DFT results

tetragonal BaPbMo2O8 (I-4, no. 82) was studied in PBEsol, where its mean clamped-ion dielectric constant equals 4.497, its coefficient of linear expansion at 300 K averaged over the three principal axes equals 16.19 ppm/°C, its mean Gruneisen parameter ⟨γ⟩ (300 K) equals 1.586, its isobaric heat capacity at 300 K equals 240.0 J/(mol K), its 298.15 K entropy equals 313.6 J/(mol K) and its polarization-averaged long-wavelength refractive index equals 2.121.